Formula	Space group	lab value	Theory	Remark	Result
melt-quenched amorphous Zn-Ge-In-O (cation ratio Zn:Ge:In = 67:25:8)	-	-	r2SCAN+rVV10	a learned potential made the glass	density 5.25 g/cm³
GeV₄Se₈	I4̄m2	GeV4Se8 (cubic, F-43m): density 5.787 g/cm³ (calculated from X-ray cell)	DFT (r2SCAN)	-	density 5.38 g/cm³
LiMnFeO3	Cm	-	r2SCAN+U	-	density 3.93 g/cm³
La2MgIn	F-43m	-	DFT (r2SCAN)	-	density 5.54 g/cm³; energy above competing phases 21 meV/atom; cohesive energy 3.40 eV/atom; states at Fermi level 1.02 per eV per atom